At the GGA-PBEsol level, ReNbB2 [Amm2] shows a unit cell volume of 83.60 Å³, a number of atoms in the cell of 8 and a volume per atom of 10.45 Å³. At the r²SCAN level, La2RhPdB2N2 [P-4m2] shows a unit cell volume of 113.8 Å³, a number of atoms in the cell of 8 and a volume per atom of 14.22 Å³. According to r²SCAN, BaPbTi2O6 [Pmm2] has a unit cell volume (Z = 1) of 129.8 Å³. According to LDA, gray tin (Sn) has a unit cell volume (8 atoms) of 271.4 Å³. At the r2SCAN+rVV10 level, ordered Si0.5Ge0.125Sn0.375 [Amm2] shows a unit cell volume (16 atoms) of 405.2 Å³ and a volume per atom of 25.33 Å³. According to BLYP, LaHg2Al [Fm-3m] has a unit cell volume of 434.1 Å³ and a number of atoms in the cell of 16. At the GGA-PBEsol level, BeHgS2 [R3m] shows a unit cell volume (hexagonal axes) of 232.2 Å³ and a number of atoms in the cell of 12. According to PET-OMat-S (machine-learned potential), TiBrCl [P4/nmm] has a unit cell volume of 136.6 Å³ and a number of atoms in the cell of 6. According to r2SCAN+rVV10, ZrNSe [P-3m1] has a unit cell volume of 102.6 Å³, a number of formula units Z of 2 and a volume per atom of 17.10 Å³. According to LDA, KCdTlCl6 [P312] (remark: doubtful: it relaxed to a cell whose proportions differ from the given one's by over 8%) has a unit cell volume (9 atoms) of 248.7 Å³. At the r²SCAN level, Rb2Pb2Ti2O7 [P-3m1] shows a unit cell volume of 257.9 Å³, a number of formula units Z of 1 and a volume per atom of 19.84 Å³. At the GGA-PBE level, AlN [Fm-3m] shows a unit cell volume (Z = 4) of 67.87 Å³. According to r2SCAN+rVV10, ThSbTe [Immm] has a unit cell volume (Z = 4) of 391.1 Å³ and a volume per atom of 32.59 Å³. According to PET-OMat-S (machine-learned potential), Al3O4 [Fd-3m] has a unit cell volume (Z = 8) of 556.2 Å³. At the r2SCAN+D3(BJ) level, HfSn3Se8 [P-3m1] shows a unit cell volume of 313.7 Å³ and a number of atoms in the cell of 12. According to r2SCAN+rVV10, TlHg2SbTe4 [R-3m] has a unit cell volume (hexagonal axes) of 1650 Å³ and a number of formula units Z of 6. According to r2SCANh, Mg24Al15AsN32 [P1] has a unit cell volume (72 atoms) of 784.1 Å³. At the r²SCAN level, ordered AlP0.875As0.125 [F-43m] shows a unit cell volume (64 atoms) of 1333 Å³. At the r²SCAN level, Zr3GeO8 [I-42m] shows a unit cell volume of 263.9 Å³ and a number of formula units Z of 2. At the r²SCAN level, Sr2B [I4/mmm] shows a unit cell volume of 4150 Å³ and a number of atoms in the cell of 108. At the GGA-PBEsol level, Ba2Sr2HfNbTi2O12 [P-4m2] shows a unit cell volume (20 atoms) of 259.3 Å³ and a volume per atom of 12.97 Å³. According to PBE+U, LiCr3Al8O17 [Cm] has a unit cell volume of 658.9 Å³ and a number of atoms in the cell of 58. According to r²SCAN, SrNi6Ga4 [P-6m2] has a unit cell volume of 154.4 Å³ and a number of formula units Z of 1. According to r²SCAN, Cs5TlTa5VF36 [P-1] has a unit cell volume of 848.2 Å³, a number of formula units Z of 1 and a volume per atom of 17.67 Å³.